Calculations on FrMnMo<sub>2</sub>O<sub>8</sub> in C2/m with r2SCAN+U yield a minimum Mo–O interatomic distance of 1.73 Å, a minimum Mn–O interatomic distance of 1.92 Å and a minimum Fr–O interatomic distance of 3.29 Å.
Calculations on CuAuTe<sub>2</sub> in I-42d with r2SCAN+rVV10 yield a minimum Cu–Te interatomic distance of 2.51 Å and a minimum Au–Te interatomic distance of 2.68 Å.
With r2SCAN+U, we obtain for Y<sub>5</sub>V<sub>2</sub>O<sub>12</sub> in C2/m a minimum V–O interatomic distance of 1.84 Å and a minimum Y–O interatomic distance of 2.27 Å.
With DFT-r2SCAN, we obtain for Ti2Mn2RhIrGe2 in P-4m2 a minimum Mn–Ge interatomic distance of 2.57 Å, a minimum Rh–Ge interatomic distance of 2.57 Å, a minimum Ti–Ir interatomic distance of 2.58 Å and a minimum Ti–Mn interatomic distance of 2.58 Å.
With DFT-r2SCAN, we obtain for MgZn<sub>4</sub>In in F-43m a d<sub>NN</sub>(Zn–Zn) of 2.61 Å, a minimum Mg–Zn interatomic distance of 3.07 Å and a minimum Zn–In interatomic distance of 3.08 Å.
Calculations on AgPaS3 in Pmc21 with DFT-r2SCAN yield a minimum Ag–S interatomic distance of 2.52 Å and a minimum Pa–S interatomic distance of 2.58 Å.
Calculations on NdAuGe in P63mc with DFT-r2SCAN yield a minimum Au–Ge interatomic distance of 2.59 Å and a minimum Nd–Ge interatomic distance of 3.12 Å.
Calculations on C<sub>15</sub>H<sub>9</sub>N in Fdd2 with r2SCAN+rVV10 yield a minimum C–H interatomic distance of 1.08 Å, a d<sub>NN</sub>(C–C) of 1.21 Å and a minimum C–N interatomic distance of 1.34 Å.
Calculations on Ba<sub>2</sub>RhP in Amm2 with r2SCAN+rVV10 yield a minimum Rh–P interatomic distance of 2.40 Å, a minimum Ba–Rh interatomic distance of 3.06 Å and a minimum Ba–P interatomic distance of 3.11 Å.
Calculations on Ca<sub>2</sub>GaBiAs in P2<sub>1</sub>/m with r2SCAN+rVV10 yield a minimum Ga–As interatomic distance of 2.39 Å, a minimum Ga–Bi interatomic distance of 2.75 Å and a minimum Ca–As interatomic distance of 2.86 Å.
With DFT-r2SCAN, we obtain for Mn<sub>2</sub>Fe<sub>3</sub>Ga<sub>3</sub> in Pmmm a minimum Fe–Ga interatomic distance of 2.58 Å, a d<sub>NN</sub>(Fe–Fe) of 2.59 Å and a minimum Mn–Ga interatomic distance of 2.59 Å.
With DFT-r2SCAN, we obtain for SrCa<sub>3</sub>Pd in Amm2 a minimum Ca–Pd interatomic distance of 2.90 Å and a minimum Sr–Pd interatomic distance of 3.19 Å.